First-principles data

Compound, Symmetry, Functional, Result
tetragonal CdMg₄O₅, No. 119, MACE-MPA-0 (machine-learned potential), unit cell volume 260.8 Å³; number of formula units Z 2
tetragonal ScZr₄, No. 87, r2SCAN meta-GGA, unit-cell volume 234.0 Å³; number of atoms in the cell 10
tetragonal HfFeCo₃Ni₃, No. 99, GGA-PBE, unit cell volume 97.17 Å³; number of atoms in the cell 8; volume per atom 12.15 Å³
Mn2FePb, P4/mmm, GGA-PBEsol, cell volume V (Z = 1) 58.14 Å³
tetragonal Li₂ScAl, No. 139, r2SCAN meta-GGA, conventional cell volume 275.4 Å³; number of formula units Z 4; volume per atom 17.21 Å³
cubic ZnCo₂Ga, No. 225, N12, unit cell volume (16 atoms) 182.1 Å³
triclinic PdAuCuIn, No. 2, GGA-PBEsol, unit cell volume 62.71 Å³; number of formula units Z 1
orthorhombic Pd₃Bi, No. 63, r2SCAN meta-GGA, unit cell volume 552.3 Å³; number of formula units Z 8; volume per atom 17.26 Å³
ZnBe2F6, C2/c, HSE06 hybrid DFT, unit cell volume 853.2 Å³; number of formula units Z 8; volume per atom 11.85 Å³
tetragonal Cd₂GeSe₄, No. 121, r2SCAN meta-GGA, unit cell volume 402.0 Å³; number of atoms in the cell 14; volume per atom 28.72 Å³
TaSiC2, R3m, GGA-PBEsol, "unit-cell volume (hexagonal axes, Z = 3) 145.7 Å³"
cubic zinc diselenide, No. 225, OFR2, cell volume V (12 atoms) 251.2 Å³
Tl2TiS2, P-3m1, r2SCAN+rVV10, cell volume 112.4 Å³; number of atoms in the cell 5
CdSnS2, P63mc, HSE06 hybrid DFT, unit-cell volume 213.7 Å³; number of formula units Z 2
cubic WRe, No. 227, r2SCAN meta-GGA, unit cell volume (16 atoms) 245.4 Å³; volume per atom 15.34 Å³
tetragonal bismuth oxytelluride, No. 139, MACE-MPA-0 (machine-learned potential), conventional cell volume 205.7 Å³; number of atoms in the cell 10; volume per atom 20.57 Å³
orthorhombic SrSbBr, No. 69, revPBE+D3(BJ), unit cell volume 772.4 Å³; number of formula units Z 8; volume per atom 32.19 Å³
wurtzite aluminum nitride, No. 186, GGA-PBEsol, unit-cell volume 41.90 Å³; number of atoms in the cell 4
trigonal TiMoN₂, No. 164, MACE-MPA-0 (machine-learned potential), conventional cell volume (4 atoms) 39.66 Å³
beta-beryllia, -, PET-OMAD-S (machine-learned potential), volume of the conventional unit cell (8 atoms) 57.19 Å³
tetragonal Ti₅CuSb₂, No. 140, r2SCAN meta-GGA, cell volume 554.6 Å³; number of formula units Z 4; volume per atom 17.33 Å³
cubic lanthanum dihydride, -, DFT-LDA, unit cell volume (Z = 4) 171.7 Å³
hexagonal Nb₂Cu₃Ir, No. 194, MACE-MPA-0 (machine-learned potential), volume of the conventional unit cell (12 atoms) 171.2 Å³
CdMnTe2, P-4m2, r2SCAN+rVV10, volume of the conventional unit cell 130.5 Å³; number of formula units Z 1; volume per atom 32.63 Å³